[r²SCAN] NbPd6Ag5 (space group Cmmm): convex hull distance ΔE_hull = 54 meV per atom, E_coh = 3.94 eV/atom, total density of states (TDOS) at EF = 0.31 per eV per atom, band-structure Sommerfeld coefficient γ_band = 8.6 mJ/(mol K²), density = 10.99 g/cm^3
[PBEsol+DMFT] Zr2TiGe2 (space group P4/mbm): γ = 14.655 mJ/(mol K²)
[r2SCAN+rVV10] AgSn2Se3S (space group R-3m): convex hull distance ΔE_hull = 55 meV per atom, E_coh = 3.40 eV/atom, total density of states (TDOS) at EF = 0.43 per eV per atom, band-structure Sommerfeld coefficient γ_band = 7.14 mJ/(mol K²), density = 5.76 g/cm^3, E_form (SOC) = -0.350 eV/atom
[r2SCAN+rVV10] SnP2O6F2 (space group P-3): molar heat capacity at constant volume at 50 K = 30 J/(mol K), molar heat capacity at constant volume at 100 K = 76 J/(mol K), molar heat capacity at constant volume at 200 K = 139 J/(mol K), molar heat capacity at constant volume at 298 K = 177 J/(mol K), molar heat capacity at constant volume at 600 K = 235 J/(mol K), molar heat capacity at constant volume at 1000 K = 258 J/(mol K)
[r²SCAN] Rb4Mg3H10 (space group Cmce): molar heat capacity at constant volume at 50 K = 82 J/(mol K), molar heat capacity at constant volume at 100 K = 133 J/(mol K), molar heat capacity at constant volume at 200 K = 196 J/(mol K), molar heat capacity at constant volume at 298 K = 252 J/(mol K), molar heat capacity at constant volume at 600 K = 350 J/(mol K), molar heat capacity at constant volume at 1000 K = 393 J/(mol K)
[r²SCAN] ordered In0.25Ga0.5Al0.25 (space group Pmmm): convex hull distance ΔE_hull = 79 meV per atom, E_coh = 2.84 eV/atom, total density of states (TDOS) at EF = 0.38 per eV per atom, band-structure Sommerfeld coefficient γ_band = 0.91 mJ/(mol K²), density = 5.91 g/cm^3
[r²SCAN] AuZnIn2 (space group Amm2): convex hull distance ΔE_hull = 92 meV per atom, E_coh = 2.56 eV/atom, total density of states (TDOS) at EF = 0.30 per eV per atom, band-structure Sommerfeld coefficient γ_band = 2.80 mJ/(mol K²), density = 9.83 g/cm^3, E_form (SOC) = -0.148 eV/atom
[r²SCAN] Lu2Ni2In (space group Cmmm): convex hull distance ΔE_hull = 0.0 meV per atom, E_coh = 4.63 eV/atom, total density of states (TDOS) at EF = 0.49 per eV per atom, band-structure Sommerfeld coefficient γ_band = 5.75 mJ/(mol K²), density = 10.15 g/cm^3
[r²SCAN] CaNiCuGa2 (space group I-4m2): convex hull distance ΔE_hull = 59 meV per atom, E_coh = 3.64 eV/atom, total density of states (TDOS) at EF = 0.51 per eV per atom, band-structure Sommerfeld coefficient γ_band = 6.00 mJ/(mol K²), density = 5.84 g/cm^3
[PET-OMAD-S (machine-learned potential)] ZrSeTe (space group F-43m): lowest zone-center optical phonon frequency (negative if imaginary) = 60.45 cm-1, mean linear thermal expansivity at room temperature = 13.00 ppm/°C, Grüneisen parameter at room temperature = 0.917, constant-pressure heat capacity at room temperature = 72.96 J/(mol K), entropy at 298.15 K = 120.30 J/(mol K)
[GGA-PBEsol] WSi (space group P4/nmm): entropy at 298.15 K = 49.36 J/(mol K)
[PBEsol+DMFT] Ti3B2O (space group C2/c): γ = 3.348 mJ/(mol K²)